First-principles data

| compound | space group | theory | result |
|---|---|---|---|
| AuGaSe2 | I-42m | PBE | volume of the unit cell (Z = 4) 393.2 Å³; volume per atom 24.57 Å³ |
| Y2RuRh | Fm-3m, no. 225 | r2SCAN | volume of the conventional unit cell (Z = 4) 314.9 Å³ |
| PbSi3C2Ge2 | P3m1, no. 156 | GFN1-xTB (tight binding) | volume of the conventional unit cell 138.6 Å³; number of atoms in the cell 8 |
| cubic LaAlO3 | Pm-3m, no. 221 | PBEsol | conventional cell volume (Z = 1) 53.82 Å³; volume per atom 10.76 Å³ |
| La3LuTe2SeS | Pm | r2SCAN | unit cell volume (8 atoms) 230.9 Å³; volume per atom 28.87 Å³ |
| ZnAs2O4 | P21/c | r²SCAN+D4 | unit cell volume 397.9 Å³; number of atoms in the cell 28; volume per atom 14.21 Å³ |
| Hf5Ru4Zn | P4/mmm | MACE-MPA-0 (machine-learned potential) | cell volume V 172.8 Å³; number of formula units Z 1; volume per atom 17.28 Å³ |
| Ca2IrZn6 | P-3m1 | r2SCAN | unit cell volume (9 atoms) 159.7 Å³ |
| SrSn2Se3 | P-3m1, no. 164 | r²SCAN+rVV10 | conventional cell volume (Z = 1) 170.3 Å³ |
| SiGe | R-3m, no. 166 | PBE | unit cell volume (hexagonal axes) 265.1 Å³; number of formula units Z 6; volume per atom 22.10 Å³ |
| ordered MgTe0.2Se0.8 | I-4, no. 82 | r2SCAN | unit cell volume 550.8 Å³; number of atoms in the cell 20 |
| W3MoS8 | Imm2, no. 44 | MACE-MPA-0+D3(BJ) (machine-learned potential) | unit cell volume 430.9 Å³; number of formula units Z 2 |
| LuURh2 | Fm-3m, no. 225 | r2SCAN | volume of the unit cell (16 atoms) 313.3 Å³ |
| Sr2YAgS4 | P2/m, no. 10 | r2SCAN | unit cell volume (8 atoms) 194.9 Å³ |
| V3W | Cmcm, no. 63 | HSE06 | cell volume (16 atoms) 219.8 Å³; volume per atom 13.74 Å³ |
| LuPt2Al3 | P6/mmm, no. 191 | SOGGA | conventional cell volume 100.5 Å³; number of formula units Z 1; volume per atom 16.75 Å³ |
| Sc2Mn5 | C2, no. 5 | r2SCAN | volume of the conventional unit cell 1410 Å³; number of formula units Z 12 |
| SrCuAs | P63/mmc, no. 194 | PBEsol | volume of the unit cell (6 atoms) 129.8 Å³ |
| W2SSe3 | P3m1, no. 156 | r²SCAN+rVV10 | unit cell volume 119.8 Å³; number of formula units Z 1 |
| ordered Cd0.8Hg0.2Se | Imm2, no. 44 | PET-OMat-S (machine-learned potential) | unit cell volume 601.7 Å³; number of atoms in the cell 20 |
| Th3As4 | I-43d, no. 220 | r2SCAN | volume of the conventional unit cell 705.9 Å³; number of formula units Z 4 |
| AgAu2BiO | P-1, no. 2 | r²SCAN+rVV10 | unit cell volume 1129 Å³; number of atoms in the cell 60 |
| Y3AsS2 | P-3m1, no. 164 | rev-vdW-DF2 | unit cell volume (Z = 1) 132.0 Å³; volume per atom 22.00 Å³ |
| Ba7Ga3O2 | Cmmm, no. 65 | PBEsol | unit-cell volume 722.6 Å³; number of atoms in the cell 24 |